Calculations on Nb2V2CN3 (Amm2) with GGA-PBEsol yield a unit cell volume of 155.0 Å³ and a number of formula units Z of 2.

Calculations on SrCu2O2 (I4_1/amd) with GGA-PBE yield a cell volume V (Z = 4) of 303.9 Å³.

With GGA-PBEsol, we obtain for Ti5Mn3 (P4/mmm) a unit-cell volume (8 atoms) of 109.5 Å³ and a volume per atom of 13.68 Å³.

With PET-MAD-S 1.6 (machine-learned potential), we obtain for AlGa3N2P2 (Cm) a cell volume V of 244.6 Å³ and a number of formula units Z of 2.

With PET-OMat-S (machine-learned potential), we obtain for Al6As2PSb3 (Cm) a unit cell volume of 630.9 Å³ and a number of formula units Z of 2.

With r²SCAN, we obtain for WTa3 (Pm-3n) a cell volume of 142.1 Å³, a number of atoms in the cell of 8 and a volume per atom of 17.77 Å³.

Calculations on HfTaW2Ge2 (P4mm) with HSE yield a unit cell volume (Z = 1) of 100.5 Å³.

With PET-OMat-S+D3(BJ) (machine-learned potential), we obtain for VLi7As4 (C2/c) a cell volume V of 800.8 Å³ and a number of atoms in the cell of 48.

Calculations on In5Zn2Zr4 (P2/m) with r²SCAN+SOC yield a unit cell volume (11 atoms) of 229.2 Å³.

With HSE, we obtain for GaZnMn (P4/nmm) (remark: doubtful) a unit cell volume (6 atoms) of 101.4 Å³.

Calculations on CrZrN2 (P-3m1) with PET-OMat-S (machine-learned potential) (remark: not the ground state) yield a volume of the conventional unit cell of 43.45 Å³, a number of formula units Z of 1 and a volume per atom of 10.86 Å³.

Calculations on Cd3MgS4 (Pm) with GGA-PBEsol yield a conventional cell volume of 193.8 Å³, a number of formula units Z of 1 and a volume per atom of 24.22 Å³.